| compound | space group | system | theory | remark | result | measured |
|---|---|---|---|---|---|---|
| orthorhombic Ni₅Pb | Cmmm | at the lattice parameters of Ni₅Ge | DFT (PBEsol) | - | minimum optical phonon frequency ω_min at the Γ point (imaginary modes negative) 143.1 cm-1 | - |
| orthorhombic Zr₃CuO | Cmcm | - | r2SCAN with the coupling to phonons | - | Sommerfeld coefficient γ (r2SCAN, SOC-corrected where applicable) 15.02 mJ/(mol K²) | - |
| hexagonal CdSe (cadmium(II) selenide) | P6₃/m | - | r2SCAN+rVV10 | - | mean force-constant self-term for Cd 87 N/m; mean force-constant self-term for Se 110 N/m | - |
| monoclinic Rh₄PdPt₈ | C2/m | - | r2SCAN meta-GGA | - | Bader partial charge averaged over Rh sites 0.26 e; Bader partial charge averaged over Pd sites 0.09 e; Bader partial charge averaged over Pt sites -0.14 e | - |
| monoclinic TlCr₃O₈ | C2/m | - | r2SCAN+U | - | ΔE_hull 0.0 meV/atom; density ρ 4.44 g/cc; formation energy with SOC -1.754 eV atom⁻¹ | - |
| orthorhombic CaMgF₄ | Cmc2₁ | - | r2SCAN+rVV10 | - | magnetic moment 0.00 Bohr magnetons per atom | - |
| monoclinic Na₂PuSe₃ | C2/m | - | r2SCAN+rVV10 | - | ΔE_hull 0.0 meV/atom; cohesive energy 3.88 eV atom⁻¹; density ρ 5.71 g/cc; formation energy with SOC -1.550 eV atom⁻¹ | - |
| cubic YRh₂Ga | Fm-3m | - | r2SCAN meta-GGA | - | reflectivity at 450 nm 48 %; reflectivity at 550 nm 40 %; reflectivity at 633 nm 52 %; reflectivity at 650 nm 57 % | - |
| monoclinic Sc₈RhCu₂ | C2/m | - | r2SCAN meta-GGA | - | zz component of the Rh electric-field-gradient tensor in its principal axis system -5.25 ×10²¹ V/m²; rhodium electric field gradient (EFG) asymmetry parameter 0.79; zz component of the Cu electric-field-gradient tensor in its principal axis system -4.01 ×10²¹ V/m²; copper electric field gradient (EFG) asymmetry parameter 0.51; magnitude of CQ(Cu) 21.3 MHz; highest ν_NQR(Cu) 11.1 MHz | - |
| orthorhombic BaPdTlPb | Cmc2₁ | - | r2SCAN meta-GGA | - | interband imaginary permittivity ε″ at 0.5 eV 47; interband imaginary permittivity ε″ at 0.75 eV 38; interband imaginary permittivity ε″ at 1 eV 25; interband imaginary permittivity ε″ at 1.25 eV 16; interband imaginary permittivity ε″ at 1.5 eV 17; interband imaginary permittivity ε″ at 2 eV 16 | - |
| Li2SrGeS4 | I-42m | Li on Ge's site | r2SCAN with HSE06 band edges | - | no. of unpaired e⁻ (charge +3) 0.00; no. of unpaired e⁻ (charge +2) 1; no. of unpaired e⁻ (charge +1) 0.00; no. of unpaired e⁻ (charge -1) 0.00; no. of unpaired e⁻ (charge -3) 0.00 | - |
| hexagonal Ti₆CoAl₂ | P-62m | - | r2SCAN meta-GGA | - | shear modulus μ 63.2 GPa; modulus of elasticity 162 GPa; Poisson's ratio ν 0.28; density ρ 4.58 g/cc; bulk modulus (K) 123 GPa; universal anisotropy factor AU 0.08 | - |
| monoclinic Ag₃IrF₇ | Cm | - | r2SCAN meta-GGA | - | silver 4d occupation number per atom 9.9; VBM-referenced center of mass of the occupied Ag 4d partial DOS -1.68 eV; iridium 5d occupation number per atom 6.5; VBM-referenced center of mass of the occupied Ir 5d partial DOS -3.32 eV; fluorine 2p occupation number per atom 5.6; VBM-referenced center of mass of the occupied F 2p partial DOS -4.82 eV | - |
| orthorhombic Y₃AlC₃ | Pmma | - | r2SCAN+rVV10 | - | ρλ product along the least favorable axis 45.8 ×10⁻¹⁶ Ω m² | - |
| hexagonal K₃Sr₃P₂Sb | P-62m | - | DFT (PBEsol) | - | elastic constant C33 53.48 GPa; elastic constant C44 14.94 GPa; VRH Poisson's ratio 0.378 | - |
| triclinic C₂₀H₂₄N₄O₈ | P-1 | - | r2SCAN+rVV10 | - | nitrogen 2p occupation number per atom 3.6; VBM-referenced center of mass of the occupied N 2p partial DOS -6.22 eV | - |
| monoclinic Na₂PaIrO₆ | C2/m | - | r2SCAN meta-GGA | - | Bader partial charge averaged over Na sites 0.89 e; Bader partial charge averaged over Pa sites 2.92 e; Bader partial charge averaged over Ir sites 2.13 e; Bader partial charge averaged over O sites -1.14 e | - |
| I-42d CdSiAs2(110) on I-42d CdGeAs2(110) | - | - | HSE06 hybrid DFT | not checked against measurements | VBM of the film relative to the substrate -0.25 eV; CBM of the film relative to the substrate 0.76 eV | - |
| hexagonal La₆RhBi₂ | P-62m | - | r2SCAN+rVV10 | - | calculated band-gap energy (incl. SOC) 0.00 eV | - |
| SrAuCuGe2 | I-4m2 | +2.25% biaxial strain in the (001) plane, other dimensions held | PET-OMat-S (machine-learned potential) | - | strain energy per atom 8.519 meV/atom; average in-plane stress (tensile positive) 2.792 GPa | - |
| monoclinic H₃PO₄ (orthophosphoric acid) | Cm | - | r2SCAN+D3(BJ) | - | heat of formation -1.63 eV atom⁻¹ | H3PO4 (monoclinic, P21/c): formation enthalpy = -1279 kJ/mol, or -1.657 eV/atom |
| tetragonal ordered Ge₀.₅Si₀.₅S₂ | I-4 | - | r2SCAN+rVV10 | - | heat of formation -0.58 eV atom⁻¹ | - |
| tetragonal CuGa₂PS₂ | I-4m2 | - | DFT-LDA | - | V/N 18.5 Å3/atom | - |
| tetragonal CaScZrPt₂ | I-4m2 | - | r2SCAN meta-GGA | - | mean interband ε″ (800–2500 nm) 26 | - |